We ran HSE06 hybrid DFT on TaCoNiAl (#216) (superlattice with 1/1 periodicity) and found that its computed Eg is 0.0 eV. We ran r2SCAN meta-GGA on Li4CePu3S8 (#166) and found that its V/N is 22 Å³ per atom. We ran r²SCAN+U on Tm2Mn2O7 (Fd-3m) and found that its width of the fully spin-polarized energy window below the VBM is 0.02 eV and its CBM offset between the two spin channels is 1.22 eV. Measurements on TcP4 (Pbca) find a density of 4.75 g/cm³ (r (orthorhombic), 298 K, X-ray density). We ran r2SCAN meta-GGA on TcP4 (#61) and found that its formation energy relative to the convex hull is 0.0 meV atom⁻¹, its atomization energy per atom is 4.45 eV atom⁻¹ and its ρ is 4.68 g cm⁻³. We ran r²SCAN+rVV10 with HSE06 band edges on Fm-3m LaN(100) on Pnnm FeAs2(101) and found that its valence band offset (LaN relative to FeAs2) is -0.270 eV and its conduction band offset (LaN relative to FeAs2) is -0.952 eV. We ran r2SCAN meta-GGA on monoclinic Ga2O3 (600 K) and found that its a-axis lattice thermal conductivity is 6.2 W m-1 K-1, its κph ∥ b is 10 W m-1 K-1 and its c-axis phonon thermal conductivity kph is 7.6 W m-1 K-1. We ran r²SCAN+SOC on RuGa2 (#70) (remark: The undoped crystal's own electrons and holes change the coefficient by 10 μV/K or more up to 10¹⁹ per cm³ at 600 K and up to 10¹⁹ at 900 K, and the second set's often at heavier doping and lower temperature too. Those values hang on the gap, and on giving electrons and holes the same relaxation time. HSE06 gives these bands a gap of 0.59 eV) and found that its Seebeck coefficient Sa of the undoped material at 300 K is 419 uV/K, its Seebeck coefficient Sa of the undoped material at 600 K is 228 uV/K, its Seebeck coefficient Sa of the undoped material at 900 K is 179 uV/K, its Sb (undoped, 300 K) is 294 uV/K, its Sb (undoped, 600 K) is 135 uV/K and its Sb (undoped, 900 K) is 110 uV/K. When Sc2CuZn16 (#160) is calculated with r2SCAN meta-GGA, the volume-specific absorption cross-section σ_abs/V of a small sphere in H₂O (400–700 nm) is 10 μm²/μm³ and the volume-specific absorption cross-section σ_abs/V of a small sphere in H₂O (700–1350 nm) is 5.2 μm²/μm³. We ran r²SCAN+rVV10 with HSE06 band edges on the SiC2N4(110)/AlGaAs2(100) [zincblende (110)] heterointerface and found that its valence band offset (SiC2N4 relative to AlGaAs2) is -1.78 eV and its conduction band offset (SiC2N4 relative to AlGaAs2) is 2.03 eV. When BiAlTeO6 (#163) is calculated with r2SCAN meta-GGA, the frequency of the strongest IR mode is 529 cm^-1, the IR intensity of the most intense mode is 2530 km/mol, the total infrared intensity is 8752 km/mol and the highest polar longitudinal optical phonon frequency is 756 cm^-1. We ran r²SCAN+U on the (10-14) surface of CoMnO2 (R-3m) and found that its Ead for H2O adsorption is -0.62 eV. We ran r2SCAN meta-GGA on Sr2Ag7Al3 (#10) and found that its Sr 4d partial density of states at the Fermi level per eV per Sr atom is 0.61, its Ag 4d partial density of states at the Fermi level per eV per Ag atom is 0.055 and its Al 3p partial density of states at the Fermi level per eV per Al atom is 0.59.